Simulation summary

monoclinic Zn4S3Te (Cm) was studied in DFT-PBEsol, where its unit cell volume (16 atoms) equals 339.1 Å³. orthorhombic CaRbCsFI3 (Imm2) was studied in DFT (LDA), where its unit cell volume (14 atoms) equals 505.1 Å³. Within r2SCAN-L, delta-Al3Pd2 (P-3m1) is found to have a unit cell volume (Z = 1) of 79.99 Å³. Within DFT (r2SCAN), monoclinic SnAlBa2P (P2_1/m) is found to have a unit cell volume (10 atoms) of 354.0 Å³. tetragonal Pd9FeMn2 (P4/mmm) was studied in DFT-PBE, where its unit cell volume (12 atoms) equals 179.4 Å³. rock-salt CsCl was studied in DFT (LDA), where its unit cell volume (Z = 4) equals 304.4 Å³. orthorhombic YbCl2 (Pbca) was studied in DFT-PBE, where its unit cell volume (Z = 8) equals 620.6 Å³. vacancy-ordered double perovskite WCs2Cl6 (Fm-3m) was studied in DFT-PBE, where its unit cell volume equals 1174 Å³ and its number of atoms in the cell equals 36. Within DFT (r2SCAN), tetragonal GdTe2 (P4/nmm) is found to have a unit cell volume (Z = 2) of 178.8 Å³ and a volume per atom of 29.80 Å³. tetragonal Rh2GdSi2 (I4/mmm) was studied in vdW-DF-cx, where its unit cell volume (10 atoms) equals 162.5 Å³. LaNiO2(O2) (P-1) was studied in r2SCAN+U, where its unit cell volume equals 151.4 Å³ and its number of atoms in the cell equals 12. Within r2SCAN+rVV10, tetragonal Ga2Ir6B (I4/m) is found to have a unit cell volume of 243.4 Å³ and a number of atoms in the cell of 18.